Simulation summary

Sr2Ir3AuGe4 (space group P-4m2) / r2SCAN meta-GGA / electric field gradient Vzz at Sr: 2.27 ×10²¹ V/m² / electric field gradient asymmetry η at the strontium nucleus: 0.61 / size of the Sr NMR quadrupolar coupling CQ: 16.7 MHz / highest-frequency Sr NQR line: 2.70 MHz